First-principles data

## monoclinic scandium selenide Sc₂Se₃ (C2/m), at 600 K
r²SCAN results
50% thermal conductivity accumulation frequency: 53 1/cm
90% thermal conductivity accumulation frequency: 132 1/cm

## orthorhombic zinc beryllium sulfide ZnBe₂S₃ (Fdd2), at 600 K
r²SCAN results
50% thermal conductivity accumulation frequency: 56 1/cm
90% thermal conductivity accumulation frequency: 109 1/cm